Computed values

Nb3Ru4Pt (space group I4/mmm) by GGA-PBEsol => volume of the unit cell (Z = 2) 243.8 Å³
BaCaZn2Al2 (space group P-3m1) by HSE => unit cell volume 153.6 Å³, number of formula units Z 1